- Cu1 Mn5 O16 P4 (P2_1): r2SCAN+U energy above hull 17 meV/atom, density 3.83 g/cm³
- BaCuSi2O6 (Han purple) (I4_1/acd): r2SCAN+U energy above hull 0.0 meV/atom, density 4.18 g/cm³
- BaLaMnO4 (Pnma): r2SCAN+U energy above hull 0.0 meV/atom, density 6.38 g/cm³
- Cr1 Ge1 Li1 S3 (P2_1/m): r2SCAN+rVV10 energy above hull 17 meV/atom, cohesive energy 4.07 eV/atom, density 3.54 g/cm³
- C14H14Fe2O8Se (P-1): r2SCAN+rVV10 energy above hull 278 meV/atom, cohesive energy 4.91 eV/atom, density 2.01 g/cm³
- Cs2TlIn3I6 (cesium thallium indium iodide) (C2/m): r2SCAN+rVV10 energy above hull 52 meV/atom, cohesive energy 2.64 eV/atom, density 4.93 g/cm³, formation energy with spin-orbit coupling -0.904 eV/atom
- CsYVBr6 (cesium yttrium vanadium bromide) (P312): r2SCAN+U+rVV10 energy above hull 51 meV/atom, density 3.64 g/cm³
- C11H13N3O3 (P-1): r2SCAN+rVV10 energy above hull 203 meV/atom, cohesive energy 4.85 eV/atom, density 1.44 g/cm³
- Br1 Fr2 N2 (C2/m): r2SCAN+rVV10 energy above hull 19 meV/atom, density 6.00 g/cm³, formation energy with spin-orbit coupling -0.910 eV/atom
- Ge1 Pd1 S2 Se1 (C2/m): r2SCAN+rVV10 energy above hull 2 meV/atom, cohesive energy 3.87 eV/atom, density 4.77 g/cm³
- YScO3 (Ibca): r2SCAN energy above hull 38 meV/atom, cohesive energy 7.16 eV/atom, density 4.51 g/cm³ [experiment: YScO3 (perovskite, Pnma): density 4.931 g/cm³ (from unit-cell volume)]
- La8MgHf4O20 (lanthanum magnesium hafnium oxide) (Pm): r2SCAN energy above hull 76 meV/atom, cohesive energy 7.11 eV/atom, density 6.79 g/cm³, formation energy with spin-orbit coupling -3.607 eV/atom